Within r²SCAN with HSE06 band edges, an aluminum-for-zinc substitution in Zn<sub>2</sub>SiO<sub>4</sub> phase III (Δμ at the growth limit of lowest defect ΔH<sub>f</sub>) (remark: further charges may be stable) is found to have a formation energy with Fermi level in mid gap of -0.43 eV.
orthorhombic Sn<sub>4</sub>Tl<sub>2</sub>K<sub>3</sub> (space group Immm) was studied in r2SCAN meta-GGA, where its density equals 5.03 g/cm³, its energy above competing phases equals 39 meV/atom and its cohesive energy equals 2.39 eV/atom.